DFT results

According to r2SCAN, PdGa$_2$O$_3$ (palladium gallium oxide) (C2/m) has a unit-cell volume of 1636 Å³ and a number of atoms in the cell of 144.

At the PBE level, WCrO6 (P4/mmm) shows a unit-cell volume of 105.0 Å³ and a number of atoms in the cell of 8.

According to r2SCAN+U, PbMn$_2$F$_6$ (lead manganese fluoride) (P$\bar{3}$1m) has a unit-cell volume of 139.8 Å³, a number of formula units Z of 1 and a volume per atom of 15.53 Å³.

According to PBEsol, GeSi3 (P3m1) has a unit-cell volume of 82.47 Å³ and a number of atoms in the cell of 4.

At the r2SCAN level, D019 MoRh3 (P63/mmc) shows a unit-cell volume of 112.0 Å³ and a number of formula units Z of 2.

At the PBE level, Cr$_3$PtN (chromium platinum nitride) (Pm$\bar{3}$m) shows a unit-cell volume of 56.53 Å³ and a number of atoms in the cell of 5.

At the r2SCAN+rVV10 level, BaLa$_2$S$_4$ (barium lanthanum sulfide) (I$\bar{4}$2d) shows a unit-cell volume of 709.5 Å³ and a number of atoms in the cell of 28.

At the HSE06 level, ZnMg$_3$Hg$_2$Be$_6$Te$_{12}$ (Cm) shows a unit-cell volume (48 atoms) of 1325 Å³.